Computed values

[LDA] KP6 (space group Pm-3m, No. 221): volume of the conventional unit cell (Z = 1) = 194.7 Å³
[optPBE-vdW] UCuGe (space group P-6m2): volume of the conventional unit cell (Z = 1) = 58.69 Å³
[r2SCAN+rVV10] Ca2BaSb2 (space group P-3m1, No. 164): volume of the conventional unit cell = 192.5 Å³, number of formula units Z = 1
[r2SCAN+U] RuCoO3 (space group Pmn2_1, No. 31): volume of the conventional unit cell = 439.2 Å³, number of atoms in the cell = 40, volume per atom = 10.98 Å³
[r2SCAN] L12 Pt3In (space group Pm-3m): volume of the conventional unit cell (Z = 1) = 64.68 Å³, volume per atom = 16.17 Å³
[PBEsol] ZnCu2O3 (space group Pmmn, No. 59): volume of the conventional unit cell = 121.8 Å³, number of atoms in the cell = 12, volume per atom = 10.15 Å³
[r2SCAN] AlIn2BN4 (space group Pm, No. 6): volume of the conventional unit cell (Z = 1) = 91.62 Å³
[r2SCAN+U] BiNi2ScO6 (space group R3): volume of the conventional unit cell (hexagonal axes) = 340.8 Å³, number of atoms in the cell = 30
[r2SCAN] AlNa2BO4 (space group I-4, No. 82): volume of the conventional unit cell = 164.3 Å³, number of formula units Z = 2
[r2SCAN] Mg2(PO4)(OH)·3H2O (space group P21/c): volume of the conventional unit cell (Z = 4) = 612.7 Å³
[r2SCAN] Sc2CO (space group R-3m, No. 166): volume of the conventional unit cell (hexagonal axes) = 143.6 Å³, number of formula units Z = 3
[PBEsol] NaNbO3 (sodium niobium oxide) (space group Amm2, No. 38): volume of the conventional unit cell (10 atoms) = 123.6 Å³
[r2SCAN+U] VCrO3 (space group Ibca, No. 73): volume of the conventional unit cell = 816.0 Å³, number of atoms in the cell = 80
[PET-MAD-S 1.6 (machine-learned potential)] ordered Rb0.5K0.5Ba3 (space group P-6m2, No. 187): volume of the conventional unit cell = 554.6 Å³, number of atoms in the cell = 8
[PET-OMat-S+D3(BJ) (machine-learned potential)] SnHf3S8 (space group P2/m, No. 10): volume of the conventional unit cell = 262.7 Å³, number of atoms in the cell = 12, volume per atom = 21.89 Å³
[PBE] ScY2LaO6 (space group P3m1, No. 156): volume of the conventional unit cell (Z = 1) = 138.7 Å³, volume per atom = 13.87 Å³
[r2SCAN+rVV10] Sc2MgO (space group R-3m, No. 166): volume of the conventional unit cell (hexagonal axes) = 205.4 Å³, number of atoms in the cell = 12
[r2SCAN] ZrAg2MgSe4 (space group I-4, No. 82): volume of the conventional unit cell = 439.1 Å³, number of formula units Z = 2
[PBEsol] Be3HgS4 (space group P-43m): volume of the conventional unit cell = 133.1 Å³, number of formula units Z = 1
[r2SCAN] GaMg (space group P-6m2, No. 187): volume of the conventional unit cell = 38.44 Å³, number of atoms in the cell = 2, volume per atom = 19.22 Å³
[r2SCAN+rVV10] Cu15Mg8Ge8MoTe32 (space group I-4, No. 82): volume of the conventional unit cell (Z = 2) = 3624 Å³
[SevenNet-0 (machine-learned potential)] CdZn4Se3Te2 (space group C2): volume of the conventional unit cell = 542.1 Å³, number of formula units Z = 2, volume per atom = 27.10 Å³
[PET-OMat-S (machine-learned potential)] Cu3SbS2Te2 (space group Cmm2, No. 35): volume of the conventional unit cell (16 atoms) = 366.8 Å³
[r2SCAN0] tetragonal ADA (ADA): volume of the conventional unit cell (48 atoms) = 444.0 Å³, volume per atom = 9.250 Å³
[PW91] HfSiO4 (space group F-43m): volume of the conventional unit cell (24 atoms) = 567.9 Å³
[optB88-vdW] Mg2NaRbP2 (space group P4mm, No. 99): volume of the conventional unit cell = 148.2 Å³, number of atoms in the cell = 6
[PBE] Mo2TaNb (space group Fm-3m, No. 225): volume of the conventional unit cell = 269.0 Å³, number of formula units Z = 4
[PBEsol] Sn3GeTe4 (space group P2/c): volume of the conventional unit cell (16 atoms) = 472.3 Å³, volume per atom = 29.52 Å³
[MACE-MPA-0 (machine-learned potential)] half-Heusler NiErSb (space group F-43m, No. 216): volume of the conventional unit cell = 253.4 Å³, number of formula units Z = 4
[HSE06] Zn3CdSe3Te (space group R3m, No. 160): volume of the conventional unit cell (hexagonal axes) = 623.9 Å³, number of formula units Z = 3
[r2SCAN] Ge2C (space group Imm2, No. 44): volume of the conventional unit cell = 180.2 Å³, number of formula units Z = 4
[r2SCAN+rVV10] NpScBr6 (space group C2/m, No. 12): volume of the conventional unit cell = 518.4 Å³, number of atoms in the cell = 16